Calculated properties

| Crystal | Space group | Case | Theory | Remark | Result |
|---|---|---|---|---|---|
| As2 C1 O5 | P1, #1 | - | r²SCAN+rVV10 | - | EFG tensor eigenvalue Vzz for C 2.42 ×10²¹ V/m²; quadrupole asymmetry parameter for carbon 0.95 |
| Hf5IrZn4 | P4/mmm | - | r2SCAN | - | ħω_p 2.76 eV; √⟨v_F²⟩ 3.81 ×10⁵ m/s; interconnect figure of merit ρλ 26.8 ×10⁻¹⁶ Ω m²; minimum plasma frequency 1.74 eV; maximum plasma frequency 3.14 eV; product of resistivity and electron mean free path along the most favourable axis 21.3 ×10⁻¹⁶ Ω m² |
| C1 La1 Zn1 | C2/m, #12 | - | r2SCAN | - | density ρ 5.89 g/cm³; energy above the lowest-energy combination of other phases 25 meV per atom; atomization energy per atom 4.67 eV per atom; density of states at the Fermi level 0.84 per eV per atom |
| Ga1 Mg1 Mo1 O4 | Imma, #74 | - | r²SCAN+U | without LO-TO splitting | maximum zone-center phonon frequency (no LO-TO splitting) 715 cm-1 |
| Hf1 Mg1 N2 | I41/amd, #141 | at T = 300 K | r2SCAN | - | frequency below which phonons contribute 50% of κL in 100 nm grains 107 cm-1; frequency below which phonons contribute 90% of κL in 100 nm grains 414 cm-1 |
| C4 W1 Zr4 | I4/m, #87 | - | PBEsol+DMFT at 600 K with a fixed double counting, paramagnetic | - | DMFT bandgap Eg in the PM phase 0.0 eV; DFT+DMFT mass enhancement factor 1.04; linear specific-heat coefficient γ (DMFT, per f.u.) 8.9 mJ/(mol K²); largest single-axis instantaneous local moment from dynamical mean-field theory 1.70 μ_B; max. long-lived local moment mz (DMFT, PM phase) 0.08 μ_B |
| corundum-type Mg4Ta2O9 | - | - | SCAN | - | formation energy from the elements -3.12 eV per atom |
| Pd3 Rh1 V2 | Pmm2, #25 | - | r2SCAN | - | shear modulus μ 77.7 GPa; Young's modulus of elasticity 205 GPa; ν 0.32; density ρ 10.2 g/cm³; B 191 GPa; A^U 1.5 |
| LiLuC | F-43m | - | PBEsol | - | min. optical phonon freq. at Γ (imag. as negative) 414.0 cm-1; isotropic average of the lattice thermal conductivity tensor at 300 K 28.72 W/m-K; average lattice thermal conductivity of the isotopically pure crystal at 300 K 28.90 W/m-K; birefringence n∥ − n⊥ relative to the optic axis 0.000 |
| C6H9N3O5S | Cc | - | r²SCAN+rVV10 | - | elastic modulus c11 27.2 GPa; elastic modulus c12 19.1 GPa; elastic modulus c13 17.6 GPa; elastic modulus c22 40.6 GPa; elastic modulus c23 20.7 GPa; elastic modulus c33 22.3 GPa |
| MnHC2O3 | P21/c, #14 | - | r²SCAN shifted to the HSE06 gap | - | index of refraction at 589 nm along a principal axis tilted 5° from a 1.77; index of refraction along b at a wavelength of 589 nm 2.04; refractive index approximately perpendicular to (001) at a wavelength of 589 nm 2.22 |
| Cu1 Hf2 Ir1 | P21/m, #11 | - | r2SCAN | - | computed Eg (with SOC) 0.00 eV |
| Hf | P63/mmc, #194 | - | PBEsol + spin-orbit coupling | - | unscreened plasma energy ħω_pl 4.7 eV; vF,rms 0.37 ×10⁶ m/s; logarithmic average phonon frequency ω_log 10 meV; λ-weighted rms phonon frequency √⟨ω²⟩ 11 meV; electron-phonon coupling constant λ times mean square phonon energy 110 meV²; phonon energy at which the cumulative electron-phonon coupling λ(ω) reaches half its total 11 meV |
| WMoSe4 | P-6m2 | Mo vacancy, in the growth that favours it most | r²SCAN+rVV10 with HSE06 band edges | - | formation energy E_f of the defect with charge +2 for a Fermi level at the top of the valence band 4.08 eV; formation energy E_f of the defect with charge +1 for a Fermi level at the top of the valence band 3.61 eV; formation energy E_f of the defect with charge 0 for a Fermi level at the top of the valence band 3.65 eV; formation energy E_f of the defect with charge -1 for a Fermi level at the top of the valence band 4.06 eV; formation energy E_f of the defect with charge -2 for a Fermi level at the top of the valence band 5.06 eV; formation energy E_f of the defect with charge -3 for a Fermi level at the top of the valence band 6.52 eV |
| H6 Pt1 Sr2 | Cmce, #64 | - | r2SCAN | - | highest lattice vibrational frequency 2056 cm-1; average phonon frequency 700 cm-1; θD (from mean phonon frequency) 1343 K; largest phonon band gap 330 cm-1; vibrational zero-point energy 130.2 meV per atom; specific isochoric heat capacity cv at T = 298 K 0.306 kJ/(kg K) |
| ZrCo2Ga Heusler alloy | - | - | PBEsol | - | magnetic moment per atom 0.24 μ_B/atom |